Simulation summary

- magnesium cadmium zinc selenide (MgCd$_{2}$ZnSe$_{4}$) (space group R3m): PBEsol directional harmonic mean hole mass ⟨1/m$_{h}$*⟩⁻¹ 0.244 m_e, isotropic shear modulus μ (Hill approximation) 17.11 GPa, modulus of elasticity (Hill average) 46.31 GPa, C$_{11}$ 79.67 GPa, C$_{12}$ 40.51 GPa
- Nb4CuGaC2 (space group P-6m2): PBEsol (remark: without LO-TO splitting) maximum zone-center phonon frequency (no LO-TO splitting) 653 cm-1
- NpOCl (space group R$\bar{3}$m): r2SCAN+rVV10 occupation n_3p per Cl atom 5.3, chlorine 3p band centre (filled states only, valence band top at zero) -4.58 eV
- PtAl5 (space group P-3m1): vdW-DF-cx mean atomic volume 16 Å³/atom
- niobium vanadium germanide (Nb$_{2}$VGe$_{6}$) (space group C222): r2SCAN net magnetic moment μ 0.0 μB/atom
- CsK$_{2}$Yb(PO$_{4}$)$_{2}$ (space group P$\bar{3}$m1): r2SCAN incompressibility 63 GPa
- CaAu$_{2}$InAl intermetallic (space group P4/nmm): r2SCAN σ$_{abs}$/V for a small spherical nanoparticle in water at λ = 400–700 nm 26 μm²/μm³, σ$_{abs}$/V for a small spherical nanoparticle in water at λ = 700–1350 nm 4.1 μm²/μm³
- Li$_{3}$PSe$_{3}$S (space group Cm): HSE06 lowest zone-centre optic mode frequency (negative when imaginary) 65.22 cm-1
- Lu$_{4}$SnC$_{2}$Sb (space group P$\bar{6}$m2): PET-OMAD-S (machine-learned potential) formation energy from the elements -0.6 eV per atom
- CsRbSe3 (space group Cmc21): r2SCAN+rVV10 shifted to the HSE06 gap calculated blueshift of the absorption onset from the bandgap 0.13 eV, direct absorption onset at α = 10 μm⁻¹ 2.47 eV, α at 589 nm (direct transitions only) 4.6 per μm, ideal solar cell efficiency η (thickness L = 0.5 μm, direct absorption) 23.8 %
- Ba$_{5}$Zn intermetallic (space group C2/m): r2SCAN G 7.0 GPa, Young's modulus (Y) 17.2 GPa, Poisson's coefficient ν 0.22, density 3.81 g cm⁻³, bulk modulus 10.2 GPa, universal anisotropy index A^U 0.52
- BaPt$_{4}$In intermetallic (space group F$\bar{4}$3m): r2SCAN mean Bader charge on barium atoms 1.22 e, mean Bader charge on platinum atoms -0.49 e, mean Bader charge on indium atoms 0.72 e